## NbZr5C6 (C2/m)
DFT (r2SCAN) results
formation enthalpy: -1.0 eV atom⁻¹

## KrH2 (P4_2/mnm)
BEEF-vdW results
formation enthalpy: 0.0 eV atom⁻¹